Calculated properties

barium yttrium manganese oxide BaYMnO₄ (Pnma, No. 62) by hybrid DFT (HSE06) → max. abs. magnetic moment per Mn atom (within atomic spheres) 3.29 Bohr magnetons
PaOCl₂ (Pbam, No. 55) by hybrid DFT (HSE06) → max. abs. magnetic moment per Pa atom (within atomic spheres) 0.79 Bohr magnetons
radium titanium tantalum oxide Ra₂TiTaO₆ (I4/mmm, No. 139) by hybrid DFT (HSE06) → max. abs. magnetic moment per Ti atom (within atomic spheres) 0.69 Bohr magnetons
TlCuMnCl5 (C2/c) by hybrid DFT (HSE06) → max. abs. magnetic moment per Mn atom (within atomic spheres) 4.41 Bohr magnetons, max. abs. magnetic moment per Cu atom (within atomic spheres) 0.65 Bohr magnetons
Ag2Cu2O3 (I41/amd) by hybrid DFT (HSE06) → max. abs. magnetic moment per Cu atom (within atomic spheres) 0.70 Bohr magnetons, max. abs. magnetic moment per O atom (within atomic spheres) 0.12 Bohr magnetons
NiScO(BO₃) (Pmc2₁, No. 26) by hybrid DFT (HSE06) → max. abs. magnetic moment per Ni atom (within atomic spheres) 1.71 Bohr magnetons
lanthanum rhenium oxide La₆ReO₁₂ (R-3, No. 148) by hybrid DFT (HSE06) → max. abs. magnetic moment per Re atom (within atomic spheres) 0.47 Bohr magnetons
Fe4As5O13 (P-1) by hybrid DFT (HSE06) → max. abs. magnetic moment per Fe atom (within atomic spheres) 4.03 Bohr magnetons, max. abs. magnetic moment per O atom (within atomic spheres) 0.15 Bohr magnetons
barium strontium copper fluoride BaSr₂CuF₈ (P-1, No. 2) by hybrid DFT (HSE06) → max. abs. magnetic moment per Cu atom (within atomic spheres) 0.81 Bohr magnetons
Sr₄CuZnW₂O₁₂ (P4/m, No. 83) by hybrid DFT (HSE06) → max. abs. magnetic moment per Cu atom (within atomic spheres) 0.80 Bohr magnetons
strontium calcium rhodium oxide Sr₂CaRh₃O₈ (R3m, No. 160) by hybrid DFT (HSE06) → max. abs. magnetic moment per Rh atom (within atomic spheres) 0.18 Bohr magnetons
Mg₂MnTeO₆ (R3, No. 146) by hybrid DFT (HSE06) → max. abs. magnetic moment per Mn atom (within atomic spheres) 4.17 Bohr magnetons